crystal & case & method & H adsorption energy (BEEF-vdW) [eV] \\
\hline
(111) L12 Al$_3$Hf surface & slab: large & BEEF-vdW, on RPBE's structures & -0.175 \\